Computed values

With r2SCAN+DMFT at 600 K, we obtain for Nb4RhBa3O15 (#127) (double counting: following, bands: r2scan, kelvin: 600) a magnetic ions' share of the states at the poorer edge of the gap by DMFT, taken as 0 if there is no gap or a wide band sets it of 0.00 %.
Calculations on NiLaNaH6 (#156) with r2SCAN meta-GGA yield an energy above hull of 55 meV/atom, a cohesive energy of 3.03 eV/atom and a density of 4.27 g/cm³.